1. cubic Mg₆AlO₈ [Fm3̄m]: r2SCAN volume magnetization μ0M 0.079 T, P(EF) -74 %
2. orthorhombic Ba₃O₂(AsO₄) [Cmc2₁]: r2SCAN volume magnetization μ0M 0.059 T
3. rhombohedral Sr₃La₂CoFe₄O₁₅ [R3̄m]: r²SCAN+U volume magnetization μ0M 0.77 T, P(EF) 100 %
4. monoclinic MnIn₂SbSe₆ [C2/c]: r²SCAN+rVV10 volume magnetization μ0M 0.17 T, P(EF) 97 %
5. orthorhombic ZrCrMn [Imma]: r2SCAN volume magnetization μ0M 0.006 T, P(EF) 12 %
6. YTi2Co9 [R-3m]: r2SCAN volume magnetization μ0M 0.85 T, P(EF) -51 %
7. cubic Nb₆PtSn [Pm3̄]: r2SCAN volume magnetization μ0M 0.10 T, P(EF) 3 %
8. trigonal NaAgPuBr₆ [P3̄1c]: r²SCAN+U volume magnetization μ0M 0.17 T
9. orthorhombic Ba₅Rh [Pmma]: r2SCAN volume magnetization μ0M 0.004 T, P(EF) 2 %
10. GdPdSbO6 [P312]: r2SCAN volume magnetization μ0M 0.70 T
11. orthorhombic MoMn₂B₄ [Immm]: r2SCAN volume magnetization μ0M 0.83 T, P(EF) -23 %
12. hexagonal Sr₃IrN₃ [P6₃/m]: r2SCAN volume magnetization μ0M 0.080 T, P(EF) -66 %
13. cubic Co₁₀B₃Sb [Fm3̄m]: r2SCAN volume magnetization μ0M 0.87 T, P(EF) -43 %
14. tetragonal Fe₄Zn₅ [I4/mmm]: r2SCAN volume magnetization μ0M 1.07 T, P(EF) -30 %
15. tetragonal FeNi₁₄As [P4/mmm]: r2SCAN volume magnetization μ0M 0.82 T, P(EF) -71 %
16. Ti4Co2Pt3 [P-3m1]: r2SCAN volume magnetization μ0M 0.32 T, P(EF) 23 %
17. Cr23C6-type Fe₂₃B₆: r2SCAN volume magnetization μ0M 2.21 T, P(EF) -37 %; vs experiment: saturation magnetisation = 1.7 T (298 K)
18. monoclinic Sr₈Cu₈O₁₇ [C2/m]: r2SCAN volume magnetization μ0M 0.006 T, P(EF) -11 %
19. monoclinic NiP₅O₁₄ [P2₁/c]: r²SCAN+U volume magnetization μ0M 0.14 T
20. trigonal CaCo₂ZnGe₂ [P3̄m1]: r2SCAN volume magnetization μ0M 0.16 T, P(EF) 22 %
21. trigonal RbPuMo₂O₈ [P3̄m1]: r2SCAN volume magnetization μ0M 0.24 T
22. MnAu4 [Immm]: r2SCAN volume magnetization μ0M 0.58 T, P(EF) 10 %; vs experiment: MnAu4 (Ni4Mo type, I4/m): saturation moment per atom = 0.83 μB (extrapolated to 0 K)
23. monoclinic PuMoF₆ [C2/m]: r²SCAN+U volume magnetization μ0M 0.84 T
24. monoclinic InPuBr₄ [C2/c]: r²SCAN+U volume magnetization μ0M 0.26 T